According to r²SCAN+rVV10, BiTe2 [C2/m, no. 12] has a mean Bi on-site force constant of 74 N/m and a mean Te on-site force constant of 77 N/m.
At the r²SCAN level, NbO2 [C2/m] shows a mean Nb on-site force constant of 451 N/m and a mean O on-site force constant of 206 N/m.
According to r²SCAN, SrGa3(BO3)4 [R32, no. 155] has a mean Sr on-site force constant of 137 N/m, a mean Ga on-site force constant of 207 N/m, a mean B on-site force constant of 554 N/m and a mean O on-site force constant of 325 N/m.
At the r²SCAN level, Hf7TiO16 [P-1] shows a mean Hf on-site force constant of 384 N/m, a mean Ti on-site force constant of 300 N/m and a mean O on-site force constant of 231 N/m.